Simulation summary

## SbVS4 (P2/m)
r2SCAN+D3(BJ) results
cell volume: 126.2 Å³
number of formula units Z: 1

## NaCaTiTaO6 (Pc)
r2SCANh results
volume of the unit cell: 227.0 Å³
number of atoms in the cell: 20